First-principles data

* MgAlO(PO4) (P21/c, No. 14): r²SCAN vibrational entropy at 50 K 4.8 J/(mol K), vibrational entropy at 100 K 23.2 J/(mol K), vibrational entropy at 200 K 69.6 J/(mol K), vibrational entropy at 298 K 113.6 J/(mol K), vibrational entropy at 600 K 219.2 J/(mol K), vibrational entropy at 1000 K 311.2 J/(mol K)
* Ni3Al4:Fe (7 Fe_Ni per 24 Ni sites): r²SCAN relative volume of formation -4.96 %, formation energy relative to the pure elements -0.514 eV/atom, reaction energy for formation from competing phases 0.011 eV/atom
* Hf2ZrC3 (P-3m1, No. 164): r²SCAN, quasi-harmonic to first order, at constant pressure, with the electrons' part, if any heat capacity at constant pressure at 300 K (r2SCAN) 114.6 J/(mol K)
* NbMn3B2 (P6/mmm, No. 191): r²SCAN hull distance 217 meV atom⁻¹, cohesion energy 4.97 eV per atom, N(E_F) 0.52 per eV per atom, bare electronic specific heat coefficient γ 7.32 mJ/(mol K²), D_calc 7.19 g/cm³
* Mn2Fe3Zn (P4/mmm, No. 123): r²SCAN hull distance 132 meV atom⁻¹, cohesion energy 3.57 eV per atom, N(E_F) 0.45 per eV per atom, bare electronic specific heat coefficient γ 6.42 mJ/(mol K²), D_calc 7.38 g/cm³
* double perovskite Sr2YMoO6: r²SCAN+U vibrational entropy at 50 K 17 J/(mol K), vibrational entropy at 100 K 64 J/(mol K), vibrational entropy at 200 K 158 J/(mol K), vibrational entropy at 298 K 233 J/(mol K), vibrational entropy at 600 K 389 J/(mol K), vibrational entropy at 1000 K 512 J/(mol K)
* NiIrSn2 (Pmma, No. 51): r²SCAN hull distance 64 meV atom⁻¹, cohesion energy 4.77 eV per atom, N(E_F) 0.48 per eV per atom, bare electronic specific heat coefficient γ 4.52 mJ/(mol K²), D_calc 11.02 g/cm³, E_form (SOC) -0.189 eV per atom
* Zr3SeS5 (Pnma): a learned potential, harmonic, on a structure that the potential relaxed and DFT didn't first phononic band gap edge ratio from a machine-learned interatomic potential (upper/lower, 1 when there is no gap) 1, vibrational zero-point energy calculated with a machine learning force field 38.5 meV atom⁻¹, MLIP vibrational entropy S_vib at 298 K 266.4 J/(mol K)